DFT results

crystal & symmetry & system & functional & calculated energy gap [eV] \\
\hline
La-Mg-Ni compound La4Mg3Ni2 & P2/m & - & r2SCAN meta-GGA & 0.00 \\
calcium chromium oxide (CaCr2O4) & Pmmn & - & HSE06 hybrid DFT & 4.73 \\
Ni3SiH & R-3c & - & r2SCAN meta-GGA & 0.00 \\
thallium copper manganese sulfide (TlCu2MnS4) & I-42m & - & r2SCAN meta-GGA & 0.00 \\
titanium tin oxide (TiSnO4) & I41md & - & r2SCAN meta-GGA & 2.20 \\
strontium cobalt iron oxide (Sr8CoFe7O24) & Pm-3m & - & HSE06 hybrid DFT & 0.00 \\
PbHgSeTe & P-6m2 & same cell size and shape as SnHgSeTe & HISS & 0.00 \\
Ti-Ni-Cu-Al compound TiNiCuAl & F-43m & at p = 12 GPa & HSE06 hybrid DFT & 0.00 \\